Calculated properties

- orthorhombic MgHf2O5 in Cmcm, orthorhombic, neutral missing Mg atom, at the Mg-rich extreme: r2SCAN change of net moment 0.0 μB
- Ce2AgAuSi2 in P3m1, -1.5% uniaxial strain along [1-100]: PBEsol spin polarisation near the Fermi level 73.68 %, largest spin moment on one atom 0.724 μB, energy relative to the unstrained cell 1.857 meV/atom, uniaxial stress, positive in tension -1.950 GPa
- monoclinic K2PaNpTe4 in P2/m, monoclinic: r2SCAN+rVV10 calculated band gap with spin-orbit coupling 0.00 eV
- cubic Y4AlSe3 in Pm-3m, cubic: r2SCAN (remark: metallic, and in good metals electrons carry most of the heat) bulk over shear modulus 1.62, longitudinal sound speed 5.05 km/s, transverse sound speed 2.94 km/s, mean sound speed 3.26 km/s, Debye temperature 333 K, minimum lattice thermal conductivity 0.72 W/(m K)
- Pd6SnAs in P4/mmm: r2SCAN resistivity times mean free path along worst axis 22.8 ×10⁻¹⁶ Ω m²
- orthorhombic Y2Ni2Si in Immm, orthorhombic: r2SCAN nearest neighbours (Ni–Si) 2.39 Å, nearest neighbours (Y–Ni) 2.91 Å
- orthorhombic SrWON2 in Pca21, orthorhombic: r2SCAN (remark: signs depend on the cell's orientation) electrons' part of the Pockels coefficient (r33) -1.78 pm/V, electrons' part of the Pockels coefficient (r51) -1.72 pm/V, electrons' part of the Pockels coefficient (r42) -1.59 pm/V, electrons' part of the Pockels coefficient (r13) -1.32 pm/V, electrons' part of the Pockels coefficient (r23) -1.43 pm/V
- tetragonal Ca2NiN2 in I4/mmm, tetragonal: r2SCAN and HSE06 static dielectric constant 14.6
- orthorhombic ZrVW in Imma, orthorhombic: r2SCAN+rVV10 (remark: the magnetic order is undecided) largest atomic moment 0.31 μB, magnetisation 0.00 T, size of the spin polarisation at Fermi level 0.00 %, lead of parallel spins over the best other order -1 meV per magnetic atom
- monoclinic Ag4BiF7 in C2/m, monoclinic: r2SCAN+rVV10 energy above hull 152 meV/atom, cohesive energy 3.31 eV/atom, density 7.04 g/cm³, formation energy with spin-orbit coupling -1.470 eV/atom
- Fm-3m Li2Te (110) on P42/mnm SnO2 (100): r2SCAN+rVV10 work of separation 1.28 J/m², shortest distance across 1.83 Å, interface dipole -1.59 eV
- rhombohedral MnNi3 in R-3m, rhombohedral: r2SCAN nearest neighbours (Ni–Ni) 2.45 Å, nearest neighbours (Mn–Ni) 2.51 Å
- cubic In7Cl9 in Pa-3, cubic: r2SCAN+rVV10 shifted to the HSE06 gap refractive index at long wavelengths 2.27, electronic permittivity 5.14, refractive index at 589 nm 2.42, onset of direct absorption at 1 per μm 3.05 eV, calculated onset above band gap 0.34 eV, onset of direct absorption at 10 per μm 3.27 eV
- YWN3 in Pmc21: SG4 onset of strong absorption (10 per μm) 2.440 eV, reflectance at 589 nm 34.39 %, refractive index at 589 nm 3.833, extinction coefficient at 589 nm 0.106, refractive index at 193 nm 2.282, extinction coefficient at 193 nm 1.886
- monoclinic Rb4AgAuP2 in C2/m, monoclinic: r2SCAN+rVV10 calculated least direct gap with spin-orbit coupling 1.16 eV
- Cs2HgOH in P21/m: r2SCAN+rVV10 wavelength (dip in reflectance) 470 nm, reflectance (dip in reflectance) 4 %